| formula | space group | method | result |
|---|---|---|---|
| LiAuAl₂Se₄ | #121 | HSE03 | conventional cell volume 376.0 Å³; number of atoms in the cell 16; volume per atom 23.50 Å³ |
| elpasolite Cs₂KInF₆ | - | OFR2 | conventional cell volume 777.9 Å³; number of formula units Z 4; volume per atom 19.45 Å³ |
| Ti₂Ta₂O₉ | #12 | r²SCAN | conventional cell volume (26 atoms) 326.0 Å³; volume per atom 12.54 Å³ |
| NaPrMn₂O₆ | #155 | HSE | conventional cell volume (hexagonal axes, Z = 3) 310.2 Å³; volume per atom 10.34 Å³ |
| SrGeO2 | Pmmn | r²SCAN | conventional cell volume (8 atoms) 155.6 Å³ |
| GdRh | #221 | r²SCAN | conventional cell volume (2 atoms) 40.94 Å³ |
| elpasolite Rb₂KGaF₆ | - | HSE | conventional cell volume (Z = 4) 701.3 Å³ |
| ZrTa2Ge3 | P21/c | r²SCAN | conventional cell volume (Z = 12) 1265 Å³; volume per atom 17.57 Å³ |
| CoNiF4 | Cmmm | GGA-PBE | conventional cell volume (12 atoms) 141.5 Å³; volume per atom 11.79 Å³ |
| Cu3Al4 | Ia-3d | r²SCAN | conventional cell volume (112 atoms) 1576 Å³ |
| RbBrF | #139 | TM | conventional cell volume (12 atoms) 310.8 Å³ |
| Au₂HgSiS₄ | #121 | HSE | conventional cell volume 353.2 Å³; number of formula units Z 2; volume per atom 22.08 Å³ |
| TaW₃N₄ | #164 | GGA-PBE | conventional cell volume 83.31 Å³; number of atoms in the cell 8 |
| Hg₃SbS₄Cl | #160 | r2SCAN+rVV10 | conventional cell volume (hexagonal axes) 715.0 Å³; number of atoms in the cell 27; volume per atom 26.48 Å³ |
| SrCo2O4 | P21/m | r²SCAN | conventional cell volume (Z = 2) 154.1 Å³ |
| Sr2N2Cl | C2/c | r2SCAN+rVV10 | conventional cell volume (20 atoms) 390.8 Å³ |